First-principles data

1. Ba2Ni2Ga (space group R-3m): r2SCAN+rVV10 real part of the dielectric function at 633 nm 0.16, imaginary part of the dielectric function at 633 nm 12